Simulation summary

r²SCAN run on tetragonal Zr3Te in P4/mmm finished: absorption cross section per particle volume (C_abs/V) for a small sphere immersed in water, 400 to 700 nm = 15 μm²/μm³, absorption cross section per particle volume (C_abs/V) for a small sphere immersed in water, 700 to 1350 nm = 4.7 μm²/μm³
GGA-PBEsol run on CuIrRu, film, in (101) orientation,, about 10 Å thick, with rhodium in place of the outermost copper finished: DOS near E_F (about ±0.2 eV) = 1.076 states/eV per atom
r²SCAN run on tetragonal NiCu2Ge in I4/mmm finished: real dielectric function ε_1(633 nm) = -10, Im(ε) at 633 nm = 15
HSE run on SrBiSbO6 in P312 finished: magnetic moment = 0.0 μB/atom
r2SCAN+rVV10 shifted to the HSE06 gap run on monoclinic UPb2Cs2Te6 in C2/m finished: computed absorption onset relative to the band gap = 0.31 eV, threshold energy for direct absorption of 10 per micrometer = 1.75 eV, direct absorption coefficient at 589 nm = 24 per μm, maximum theoretical PV efficiency for a 0.5-micrometer-thick absorber (direct absorption only) = 24.0 %
r²SCAN run on orthorhombic Hg2CdSTe2 in C222 finished: DOS near E_F (about ±0.2 eV) = 0.022 states/eV per atom
r2SCAN+rVV10 with HSE06 band edges run on P-4m2 CdZnTe2(100) [zincblende (110)]/F-43m SiGe(110) interface finished: E_v(CdZnTe2) - E_v(SiGe) = -0.84 eV, E_c(CdZnTe2) - E_c(SiGe) = -0.32 eV
HSE06 + SOC run on rhombohedral HgCaO2 in R-3m, free holes finished: S (300 K, doping 1e+18 cm⁻³) = 560 μV K⁻¹, S (300 K, doping 1e+19 cm⁻³) = 365 μV K⁻¹, S (300 K, doping 1e+20 cm⁻³) = 190 μV K⁻¹, S (300 K, doping 1e+21 cm⁻³) = 81 μV K⁻¹
r²SCAN run on trigonal AlNi3Si2 in P-3m1 finished: resistivity–mean free path product along the worst axis = 12.5 ×10⁻¹⁶ Ω m²
HSE run on Cd2SnCl8 in I-42m finished: computed band gap = 4.4 eV
r²SCAN run on monoclinic ZnPt8Mn2 in C2/m finished: V_zz(Mn) = -1.78 ×10²¹ V/m², Mn-site field-gradient asymmetry parameter = 0.02, Mn NQCC (absolute value) = 14.2 MHz, highest Mn NQR frequency = 4.26 MHz, V_zz(Zn) = -1.05 ×10²¹ V/m², Zn-site field-gradient asymmetry parameter = 0.86
r2SCAN+SOC run on TaCu6Al5 in Cmmm, +1.6% biaxial strain in the (001) plane finished: mean atomic volume = 13 Å^3/atom
r²SCAN run on K2GeF6 in P-3m1 finished: number of electrons in occupied 2p states per F atom = 5.6, F 2p-band center vs. VBM (occupied states) = -1.32 eV
r²SCAN run on monoclinic Ag2Y2Se3S in Cm (remark: signs depend on the cell's orientation) finished: Pockels tensor component r33 (electronic part) = -0.80 pm/V, Pockels tensor component r11 (electronic part) = 0.62 pm/V, Pockels tensor component r42 (electronic part) = 0.13 pm/V, Pockels tensor component r53 (electronic part) = -0.34 pm/V, Pockels tensor component r23 (electronic part) = 0.11 pm/V, Pockels tensor component r31 (electronic part) = -0.37 pm/V
r²SCAN run on GaCr3S6 in P3m1 finished: mean atomic volume = 18 Å^3/atom
r²SCAN run on orthorhombic La4O4Se3 in Amm2, 300 K finished: median velocity of phonons carrying heat along the worst-conducting direction = 1.9 km/s, median lifetime of the phonons responsible for heat conduction along the hardest heat-flow direction = 24 ps